Calculated properties

- CsK2Sb (caesium potassium antimonide) (No. 225), Fe_K, under the most favorable growth conditions for the defect: r2SCAN+rVV10 with HSE06 band edges formation energy with Fermi level in mid gap 2.67 eV
- Au3Pt2 (No. 166): GGA-PBEsol calculated band gap 0.0 eV
- K4GeSe4 (No. 218), Se_Ge, 2a position with (x, y, z) = (0, 0, 0): r2SCAN+rVV10 with HSE06 band edges (remark: further charges may be stable) transition level above valence band (+1/0) 0.67 eV, transition level below conduction band (+1/0) 2.56 eV, transition level above valence band (0/-1) 2.34 eV, transition level below conduction band (0/-1) 0.89 eV, transition level above valence band (-1/-2) 2.68 eV, transition level below conduction band (-1/-2) 0.56 eV
- cubic TiN(100)/monoclinic BiO2(11-1): r2SCAN+rVV10 (remark: this method failed a lab check: work of separation) work of separation 2.37 J/m²